Formula & Space group & System & Method & Remark & Result & lab value \\
\hline
Sr$_{2}$Ca$_{3}$As$_{4}$ (strontium calcium arsenide) & #14 & - & r²SCAN+rVV10 shifted to the HSE06 gap & - & calculated absorption onset energy minus bandgap 0.23 eV; direct absorption edge (α = 10 μm⁻¹) 2.55 eV; absorption coefficient at 589 nm from direct transitions 4.1 per μm; maximum theoretical PV efficiency for a 0.5-micrometer-thick absorber (direct absorption only) 25.8 % & - \\
K2TlScF6 & R-3 & - & r2SCAN & - & m$_{e}$* (DOS) 1.4 m_0; effective density of states at the conduction band edge at 300 K 4.3e+19 per cm³; gap to the next-higher conduction band 0.95 eV; m$_{h}$* 2.4 m_0; hole density-of-states effective mass 5.1 m_0; N$_{v}$ at 300 K 2.9e+20 per cm³ & - \\
Pt$_{2}$SnS$_{4}$Se$_{2}$ & #156 & - & rev-vdW-DF2 & doubtful: the gap is so narrow that the bands may be inverted & directionally averaged hole effective mass (harmonic mean) 0.847 m_0 & - \\
Y$_{6}$C$_{2}$S & #12 & - & r2SCAN & - & interband ε$_{2}$ at 3 eV 6.7; interband ε$_{2}$ at 5 eV 5.0 & - \\
carbon dioxide & #12 & - & HSE06 & - & density 2.424 g cm⁻³; mean distance to the closest neighbouring atom 1.369 Å; lattice parameter along the a axis 8.700 Å; unit cell dimension b 11.91 Å; c lattice constant 7.229 Å; conventional unit-cell parameter β 105.0 degrees & CO2 (cubic, Pa-3): density 1.56 g/cm³ (194 K) \\
InTaO3 & C2/m & electrons & r²SCAN + spin-orbit coupling & - & maximum S²σ/τ at 300 K 6.3 ×10¹⁰ W/(m K² s); maximum S²σ/τ at 600 K 17 ×10¹⁰ W/(m K² s); maximum S²σ/τ at 900 K 25 ×10¹⁰ W/(m K² s) & - \\
Cu$_{2}$AlSe$_{3}$ (copper aluminum selenide) & #9 & - & r2SCAN & - & density of states at the Fermi energy 0.52 per eV per atom & - \\
Ti$_{4}$PAsBiSb & #10 & (001) biaxial strain, ε = -3% & PBEsol & - & minimum optical phonon frequency ω$_{min}$ at the Γ point (imaginary modes negative) 61.85 1/cm & - \\
tristrontium tungstate & #14 & - & r2SCAN & - & B$_{0}$ 117 GPa & - \\
Pr3Ga3Ge2O10S3 & P-62c & - & PBEsol & - & E$_{form}$ -2.16 eV/atom & - \\
Pt$_{6}$Ba$_{2}$SiAs & #166 & - & r2SCAN & - & absorptive part ε$_{2}$ of the interband dielectric function averaged from 800 to 2500 nm 26 & - \\
B2 ErZn & Pm-3m & neutral Er vacancy, Er-rich & r2SCAN & - & formation energy of the unrelaxed defect 2.48 eV & - \\